Calculated properties

B2KNi2 (Cmcm) was studied in r2SCAN, where its net moment equals 0.00 μB/formula unit. Within r²SCANh, BiIn31N32 (Pm-3m) is found to have a magnetic moment of 0.00 μB per formula unit. BaMgGe (P-6m2) was studied in r2SCAN, where its total magnetic moment per formula unit equals 0.00 μ_B. NaS3Tl (Cm) was studied in r²SCAN+rVV10, where its net moment equals 0.00 μB/formula unit.